In2Ga2S5Se [C2]; HSE06; a: 11.16 angstrom; lattice parameter b: 6.428 angstrom; cell length c: 6.899 angstrom; calculated density: 4.891 g cm⁻³; average nearest-neighbor distance: 2.478 angstrom; ∠(a, c) of the conventional cell: 123.5 deg
intermetallic Ca₃Ag₂Ga₇ [R3̄m]; r2SCAN; Ag-site Vzz: -3.02 ×10²¹ V/m²; quadrupole asymmetry parameter for silver: 0.00
ZnMnAl4Se8 [C2]; r2SCAN and HSE06; highest infrared-active longitudinal optical mode frequency: 399 cm⁻¹
lanthanum platinum aluminum silicide La₂Pt₃Al₄Si₂ [Cmmm]; r2SCAN; D(EF): 0.43 per eV per atom
Re (0001) deposited on RuSi (110) (caesium chloride type); r2SCAN+rVV10; interfacial work of separation: 4.70 J/m²; interfacial work of adhesion (bounded above by 2γ of the metal): 4.70 J/m²; equilibrium contact angle: 62 deg; interface distance d_int: 2.13 angstrom
intermetallic Mo₄Ni [Fmmm]; r2SCAN; volume: 14.7 A^3/atom
ordered Cs₀.₅Rb₀.₅Se [P6̄2m]; r2SCAN+rVV10 shifted to the HSE06 gap; static refractive index n(0): 1.88; electronic part of the relative permittivity (εel): 3.53; n at 589 nm: 1.97; long-wavelength Δn: 0.264; optical birefringence at 589 nm: 0.294; energy at which direct absorption first reaches 1 per micrometre: 2.57 eV
intermetallic Pd₈ZnAl₂ [C2/m]; r2SCAN; average partial charge on palladium by Bader partitioning: -0.55 e; average partial charge on zinc by Bader partitioning: 0.52 e; average partial charge on aluminum by Bader partitioning: 1.95 e
YMgFe4 [F-43m], (331) surface; r2SCAN; E_surf: 1.67 J/m²
K5AgBr6 [C2/m]; r2SCAN+rVV10; calculated Eg (direct): 3.61 eV
P4/nmm CuMnAs (100)/Imm2 Cu₂SnTe₃ (101) stack; r2SCAN+rVV10; interfacial work of separation: 1.27 J/m²; minimum distance across the interface d_min: 2.46 angstrom; contact potential difference Φ(CuMnAs) − Φ(Cu₂SnTe₃): -0.22 eV
nickel copper indium antimonide Ni₂Cu₂InSb [P6̄m2]; r2SCAN; E_f: -0.01 eV atom⁻¹
cesium technetium oxide Cs₂TcO₄ [Pnma]; r2SCAN; volume: 22.8 A^3/atom
Ti5Hf2C2N5 [P-1]; HISS+SOC; electronic density of states near the Fermi level (within about 0.4 eV): 0.237 states/eV per atom
AgInGeSe₄ [I4̄], at 300 K; r2SCAN+rVV10; phonon thermal conductivity (κph): 2.3 W m-1 K-1; kL (no isotope scattering): 2.3 W m-1 K-1; κ_lat (grain size 100 nm): 1.3 W m-1 K-1; phonon thermal diffusivity Dph: 1.5 mm²/s; isochoric heat capacity per unit volume: 1.52 MJ/(m³ K); anharmonic linewidth/frequency (heat-capacity-weighted, %): 1.9
SrMgCo2Ge2 [P-3m1]; r2SCAN; Sr-site Vzz: -3.19 ×10²¹ V/m²; quadrupole asymmetry parameter for strontium: 0.20; magnitude of the Sr quadrupole coupling constant: 23.5 MHz; highest ν_NQR(Sr): 3.91 MHz; Mg-site Vzz: 1.64 ×10²¹ V/m²; quadrupole asymmetry parameter for magnesium: 0.19
intermetallic Ba₂Mg₂Pd [C2/c]; r2SCAN; E_f: -0.26 eV atom⁻¹
SrSc4Pt5 [P4/mmm]; r2SCAN; ρλ along the worst axis: 34.0 ×10⁻¹⁶ Ω m²
calcium scandium sulfide CaSc₅S₆ [C2/m]; r2SCAN; average partial charge on calcium by Bader partitioning: 1.39 e; average partial charge on scandium by Bader partitioning: 1.64 e; average partial charge on sulfur by Bader partitioning: -1.60 e
barium vanadium oxide Ba₅V₅O₁₄ [C2]; HSE06; calculated Eg (direct): 1.98 eV
intermetallic Sc₅CoAg₄ [P4/mmm], (110) face, 9.2 Å film; LDA (remark: doubtful: it includes the strain energy of another functional's geometry); E_surf: 1.50 J/m²
Co5Zn2SiB2 [P4/mbm]; r2SCAN; net magnetization: 0.00 μ_B/atom
c-BN, boron–nitrogen divacancy (Va_B–Va_N); HSE06 (remark: v_B(-3) may not be converged; v_N can rearrange into a lower defect); pairing energy (> 0 is attractive) for Fermi level at the conduction band minimum: 1.85 eV
BeHg4Se5 [I-4]; PET-OMAD-S (machine-learned potential); elastic constant C44: 26.69 GPa; νH: 0.349; longitudinal acoustic velocity (polycrystalline average): 3.177 km s⁻¹; shear sound speed (polycrystalline): 1.530 km s⁻¹; elastic-constant Debye temperature TD: 173.4 K
intermetallic ScNi₄Ir [F4̄3m]; r2SCAN; interband contribution to ε2 at 0.5 eV: 70; interband contribution to ε2 at 0.75 eV: 75; interband contribution to ε2 at 1 eV: 57; interband contribution to ε2 at 1.25 eV: 45; interband contribution to ε2 at 1.5 eV: 42; interband contribution to ε2 at 2 eV: 23
intermetallic GdCu₄Al₈ [I4/mmm]; r2SCAN; bulk modulus: 113 GPa
potassium thallium neptunium fluoride K₂TlNpF₈ [I4̄m2]; r2SCAN; electron density-of-states effective mass: 8.9 m_0; NC (300 K): 6.7e+20 cm⁻³; energy offset of the next same-spin conduction band: 0.34 eV; separation between the spin-up and spin-down conduction band minima: 1.38 eV; effective mass of holes: 4.3 m_0; density of states effective mass of holes: 4.5 m_0
Tl5Cd2Cl12 [C2/m]; r2SCAN+rVV10; volume: 27.9 A^3/atom
InSb-IV [Cmcm]; r2SCAN+rVV10; ρλ along the worst axis: 46.2 ×10⁻¹⁶ Ω m²
indium aluminum nitride InAl₂N₃ [Cmc2₁]; r2SCAN; highest lattice vibrational frequency: 845 cm⁻¹; frequency of the uppermost LO branch as q → 0: 845 cm⁻¹; phonon band center: 463 cm⁻¹; Debye temperature from the mean phonon frequency: 889 K; widest phononic band gap: 37 cm⁻¹; zero-point energy: 86.2 meV per atom
LaPdSb [P63/mmc]; r2SCAN with spin–orbit coupling (remark: The undoped crystal's own electrons and holes change the coefficient by 10 μV/K or more up to 10²⁰ per cm³ at 300 K, up to 10²⁰ at 600 K and up to 10²⁰ at 900 K, and the second set's often at heavier doping and lower temperature too. Those values, of which some even have their sign reversed, hang on the overlap, and on giving electrons and holes the same relaxation time); intrinsic thermopower at 300 K: -16 uV/K; intrinsic thermopower at 600 K: -6 uV/K; intrinsic thermopower at 900 K: 2 uV/K
TiOCl [Pmmn]; RPBE (remark: it relaxed far from the starting structure; in its own antiferromagnetic order); net magnetization: 0.00 μ_B/atom